DFT results

Zr$_6$PtAl$_2$ (space group P$\bar{6}$2m)
functional: PET-OMAD-S (machine-learned potential)
cell volume (9 atoms): 183.2 Å³

Fe$_3$Rh$_4$Si (space group I4/mmm)
functional: r2SCAN meta-GGA
unit-cell volume: 210.4 Å³
number of atoms in the cell: 16
volume per atom: 13.15 Å³

Mg$_3$Ni$_2$Al$_2$O$_8$ (space group C2/m)
functional: DFT (PBEsol)
volume of the conventional unit cell (30 atoms): 276.6 Å³

Al$_2$Se$_5$ (space group C2/m)
functional: SCAN+rVV10
unit cell volume (Z = 2): 350.1 Å³
volume per atom: 25.01 Å³